DFT results

crystal & space group & system & measured & functional & result \\
\hline
GaAl2P3 (gallium aluminum phosphide) & Imm2, orthorhombic & - & - & r²SCAN & lowest zone-center optical phonon frequency (negative if imaginary) 130.8 1/cm; average linear thermal expansion coefficient at room temperature 3.852 ppm/K; Gruneisen gamma at room temperature 0.615; Cp at room temperature 125.34 J/(mol K); third-law entropy at 298.15 K 131.88 J/(mol K) \\
Sc-Pd-Sn compound ScPd3Sn & Cmcm, orthorhombic & - & - & ab initio molecular dynamics (r2SCAN, at a learned potential's melting point) & melting enthalpy ΔHm from first-principles molecular dynamics 87.0 kJ/mol; volume change on melting 6.3 %; V_solid at the calculated melting point Tm (ab initio MD) 17.99 Å^3/atom; DFT-MD liquid density ρL at the computed Tm 8.39 g/cm³; liquid-phase diffusion constant ⟨D⟩ averaged over all atoms at the computed melting point, from DFT-MD 1.1 10⁻⁵ cm²/s; AIMD density of states at the Fermi level of the liquid at the calculated melting point 0.46 per eV and atom \\
cubic Laves phase Co2Hf & - & - & - & r2SCAN+DMFT at 600 K with a fixed double counting & smaller of the magnetic-ion shares of the valence and conduction band edge states in DMFT, taken as 0 when no gap exists or a wide band sets it 0.00 %; electronic heat capacity coefficient by DMFT 13.5 mJ/(mol K²) \\
Hf-Pd-Al compound Hf4Pd15Al & P4/mmm, tetragonal & - & - & r²SCAN & ΔE_hull 0.0 meV atom⁻¹; cohesion energy 5.37 eV per atom; DOS at EF 0.09 per eV per atom; bare Sommerfeld coefficient 4.2 mJ/(mol K²); mass per unit volume 12.5 g/cm³; E_form (SOC) -0.844 eV per atom \\
Mg-Ta-Fe compound MgTaFe4 & F-43m, cubic & - & - & r²SCAN & ΔE_hull 68 meV atom⁻¹; cohesion energy 4.70 eV per atom; DOS at EF 0.39 per eV per atom; bare Sommerfeld coefficient 5.52 mJ/(mol K²); mass per unit volume 8.91 g/cm³; E_form (SOC) 0.024 eV per atom \\
BiAuO2 (bismuth gold oxide) & P21/m, monoclinic & - & - & r2SCAN+rVV10 & phonon entropy at 50 K 20.0 J/(mol K); phonon entropy at 100 K 48.0 J/(mol K); phonon entropy at 200 K 91.6 J/(mol K); phonon entropy at 298 K 123.2 J/(mol K); phonon entropy at 600 K 187.2 J/(mol K); phonon entropy at 1000 K 236.8 J/(mol K) \\
Cs3Cu2CdBr9 & P-3m1 & - & - & r2SCAN+rVV10 & ΔE_hull 35 meV atom⁻¹; cohesion energy 2.89 eV per atom; DOS at EF 0.24 per eV per atom; bare Sommerfeld coefficient 8.4 mJ/(mol K²); mass per unit volume 5.13 g/cm³ \\
La-Co compound La5Co4 & C2/m, monoclinic & - & - & r²SCAN & ΔE_hull 121 meV atom⁻¹; cohesion energy 4.23 eV per atom; DOS at EF 0.75 per eV per atom; bare Sommerfeld coefficient 15.84 mJ/(mol K²); mass per unit volume 6.73 g/cm³ \\
Sr-Co-Sn compound SrCoSn3 & I4mm, tetragonal & - & - & r²SCAN & ΔE_hull 63 meV atom⁻¹; cohesion energy 3.56 eV per atom; DOS at EF 0.43 per eV per atom; bare Sommerfeld coefficient 5.05 mJ/(mol K²); mass per unit volume 6.89 g/cm³; E_form (SOC) -0.299 eV per atom \\
Hf2VSSe5 & Cm, monoclinic & with the lattice vectors of VPt2SSe5 & - & PBEsol+DMFT & electronic specific heat coefficient Cel/T 31.572 mJ/(mol K²) \\
Ca-Mg-In compound Ca3Mg2In & Cmmm, orthorhombic & - & - & r²SCAN & ΔE_hull 37 meV atom⁻¹; cohesion energy 2.28 eV per atom; DOS at EF 0.60 per eV per atom; bare Sommerfeld coefficient 8.46 mJ/(mol K²); mass per unit volume 2.62 g/cm³ \\
V-Ni-Au compound V3NiAu & I4mm, tetragonal & - & - & r²SCAN & ΔE_hull 45 meV atom⁻¹; cohesion energy 4.55 eV per atom; DOS at EF 0.82 per eV per atom; bare Sommerfeld coefficient 9.60 mJ/(mol K²); mass per unit volume 10 g/cm³; E_form (SOC) -0.142 eV per atom \\
Sr9Sn3N2 (strontium tin nitride) & P-3m1, trigonal & - & - & r2SCAN, harmonic, at constant volume & constant-volume heat capacity at 298 K (r2SCAN, harmonic approximation) 333 J/(mol K) \\
W-Ni compound WNi3 & I4/mmm, tetragonal & - & - & PBEsol+DMFT & electronic specific heat coefficient Cel/T 8.440 mJ/(mol K²) \\
Ni2Sb3Te & Pm, monoclinic & - & - & r²SCAN & ΔE_hull 13 meV atom⁻¹; cohesion energy 3.40 eV per atom; DOS at EF 0.42 per eV per atom; bare Sommerfeld coefficient 6.00 mJ/(mol K²); mass per unit volume 7.83 g/cm³; E_form (SOC) -0.197 eV per atom \\
La-Sc-Mg compound LaScMg2 & Fm-3m, cubic & - & - & r²SCAN & ΔE_hull 47 meV atom⁻¹; cohesion energy 2.91 eV per atom; DOS at EF 1.13 per eV per atom; bare Sommerfeld coefficient 10.68 mJ/(mol K²); mass per unit volume 3.54 g/cm³ \\
Y-Ni-Cu compound YNi2Cu & R-3m, rhombohedral & - & - & r²SCAN & ΔE_hull 4 meV atom⁻¹; cohesion energy 4.65 eV per atom; DOS at EF 0.51 per eV per atom; bare Sommerfeld coefficient 4.76 mJ/(mol K²); mass per unit volume 7.73 g/cm³ \\
Rh2HfSn & I4/mmm & - & - & r²SCAN & ΔE_hull 3 meV atom⁻¹; cohesion energy 5.96 eV per atom; DOS at EF 0.30 per eV per atom; bare Sommerfeld coefficient 2.80 mJ/(mol K²); mass per unit volume 12.52 g/cm³; E_form (SOC) -0.838 eV per atom \\
BaCa2V2O8 (barium calcium vanadium oxide) & R-3, rhombohedral & - & - & r²SCAN & phonon entropy at 50 K 22 J/(mol K); phonon entropy at 100 K 75 J/(mol K); phonon entropy at 200 K 187 J/(mol K); phonon entropy at 298 K 277 J/(mol K); phonon entropy at 600 K 469 J/(mol K); phonon entropy at 1000 K 627 J/(mol K) \\
Y3MgC4 & Immm & - & - & r²SCAN & ΔE_hull 75 meV atom⁻¹; cohesion energy 5.91 eV per atom; DOS at EF 0.29 per eV per atom; bare Sommerfeld coefficient 5.52 mJ/(mol K²); mass per unit volume 4.77 g/cm³ \\
Ca2Pt2GaSn3 & Cm & - & - & r²SCAN & ΔE_hull 7 meV atom⁻¹; cohesion energy 4.31 eV per atom; DOS at EF 0.34 per eV per atom; bare Sommerfeld coefficient 6.40 mJ/(mol K²); mass per unit volume 8.48 g/cm³; E_form (SOC) -0.780 eV per atom \\
Ni-Al compound Ni4Al & I4/m, tetragonal & - & - & PBEsol+DMFT & electronic specific heat coefficient Cel/T 17.455 mJ/(mol K²) \\
NiAu2Sn4 & C2/m & - & - & r²SCAN & ΔE_hull 7 meV atom⁻¹; cohesion energy 3.65 eV per atom; DOS at EF 0.36 per eV per atom; bare Sommerfeld coefficient 5.88 mJ/(mol K²); mass per unit volume 10.08 g/cm³; E_form (SOC) -0.155 eV per atom \\
14H-SiC & - & - & SiC (α, P63mc): standard entropy = 16.6 J/(mol K) (298 K) & r²SCAN & phonon entropy at 50 K 0.2 J/(mol K); phonon entropy at 100 K 1.4 J/(mol K); phonon entropy at 200 K 7.8 J/(mol K); phonon entropy at 298 K 16.2 J/(mol K); phonon entropy at 600 K 40.4 J/(mol K); phonon entropy at 1000 K 63.2 J/(mol K) \\
Y-Ga-Al compound Y3Ga12Al & P4/mmm, tetragonal & - & - & r²SCAN & ΔE_hull 85 meV atom⁻¹; cohesion energy 3.49 eV per atom; DOS at EF 0.33 per eV per atom; bare Sommerfeld coefficient 12.5 mJ/(mol K²); mass per unit volume 6.26 g/cm³ \\
Sc-Ti-Pt-In compound Sc2TiPt2In3 & Amm2, orthorhombic & - & - & r²SCAN & ΔE_hull 7 meV atom⁻¹; cohesion energy 4.76 eV per atom; DOS at EF 0.43 per eV per atom; bare Sommerfeld coefficient 8.16 mJ/(mol K²); mass per unit volume 9.29 g/cm³; E_form (SOC) -0.840 eV per atom \\
BaGd2O4 & Pnma & temperature: 900 & - & self-consistent phonons (a learned potential corrected by r2SCAN, on DFT's structure as the potential relaxed it when warm) & lattice vibrational entropy at T = 900 K (SCPH, ML force field corrected to r2SCAN) 364.7 J/(mol K); SCPH stabilisation temperature with a machine-learned force field corrected to the r2SCAN level 0.0 K; anharmonicity score at 900 K for classical nuclei from SCPH with an r²SCAN-corrected ML potential 0.37 \\
Pd-In compound PdIn2 & Fm-3m, cubic & - & - & GGA-PBEsol & lowest zone-center optical phonon frequency (negative if imaginary) 131.2 1/cm; average linear thermal expansion coefficient at room temperature 13.46 ppm/K; Gruneisen gamma at room temperature 1.941; Cp at room temperature 75.30 J/(mol K); third-law entropy at 298.15 K 126.99 J/(mol K) \\
ReAcPO & P4/nmm, tetragonal & - & - & r²SCAN & ΔE_hull 17 meV atom⁻¹; cohesion energy 6.24 eV per atom; DOS at EF 0.33 per eV per atom; bare Sommerfeld coefficient 3.12 mJ/(mol K²); mass per unit volume 10.14 g/cm³; E_form (SOC) -1.905 eV per atom \\
SnBe2SiAs4 & I-4, tetragonal & - & - & r²SCAN & isochoric molar heat capacity at 50 K 39.2 J/(mol K); isochoric molar heat capacity at 100 K 88.0 J/(mol K); isochoric molar heat capacity at 200 K 144.0 J/(mol K); isochoric molar heat capacity at 298 K 168.8 J/(mol K); isochoric molar heat capacity at 600 K 191.2 J/(mol K); isochoric molar heat capacity at 1000 K 196.0 J/(mol K) \\
MgCrVS4 (magnesium chromium vanadium sulfide) & Imma, orthorhombic & - & - & r²SCAN & phonon entropy at 50 K 11.2 J/(mol K); phonon entropy at 100 K 43.4 J/(mol K); phonon entropy at 200 K 116.2 J/(mol K); phonon entropy at 298 K 174.3 J/(mol K); phonon entropy at 600 K 288.4 J/(mol K); phonon entropy at 1000 K 375.9 J/(mol K) \\
Ir4Ge5 (iridium germanide) & P21/m, monoclinic & - & - & r²SCAN & ΔE_hull 53 meV atom⁻¹; cohesion energy 5.62 eV per atom; DOS at EF 0.16 per eV per atom; bare Sommerfeld coefficient 3.42 mJ/(mol K²); mass per unit volume 13.14 g/cm³; E_form (SOC) -0.279 eV per atom \\